When RhPuF6 (space group R-3) is calculated with r2SCAN, the ΔHf is -2.92 eV/atom.

We ran r2SCAN+rVV10 shifted to the HSE06 gap on tetragonal Ba2Ca2SbAsO (space group I4mm) and found that its theoretical offset of the absorption onset above the band gap is 0.02 eV, its direct-transition absorption onset at α = 10 × 10⁴ cm⁻¹ is 2.62 eV, its α at 589 nm (direct transitions only) is 6.4 per μm and its ideal PCE at 0.5 μm absorber thickness (direct transitions only) is 30.2 %.

We ran r2SCAN+DMFT at 600 K on rhombohedral Sr2NiRh3O8 (space group R-3m) (double counting: following, bands: r2scan, kelvin: 600) and found that its sensitivity of the electrical resistivity to a factor-of-ten decrease in the assumed scattering rate is 71 %.

When SrPdAuGa2 (space group P4/nmm) is calculated with r2SCAN, the position of the reflectivity dip is 690 nm and the reflectivity at the dip is 70 %.

We ran r2SCAN+rVV10 on cubic Bi5Se8 (space group F-43m) and found that its elastic shear modulus is 4.4 GPa, its Young modulus is 12.6 GPa, its Poisson's ratio σ is 0.43, its density ρ is 6.49 g/cc, its modulus of hydrostatic compression is 31.2 GPa and its universal anisotropy factor AU is 0.09.

We ran r2SCAN on Pu5Si3 (space group I4/mcm) and found that its plasma frequency ωp is 1.56 eV, its square root of the mean-square Fermi velocity is 1.43 ×10⁵ m/s, its ρλ is 51.2 ×10⁻¹⁶ Ω m², its minimum unscreened plasma frequency is 0.76 eV, its maximum plasma frequency is 2.47 eV and its ρλ along the most favorable axis is 35.7 ×10⁻¹⁶ Ω m².

When monoclinic YAsP4 (space group P2_1/m) is calculated with r2SCAN, the one-dimensional rms displacement of Y atoms at 298 K is 0.081 Å, the one-dimensional rms displacement of As atoms at 298 K is 0.086 Å and the one-dimensional rms displacement of P atoms at 298 K is 0.084 Å.

When monoclinic BaSb2B4O12 (space group C2/c) (calculated at 300 K) is calculated with r2SCAN, the cutoff frequency for 50% of the phonon heat transport is 57 1/cm and the cutoff frequency for 90% of the phonon heat transport is 211 1/cm.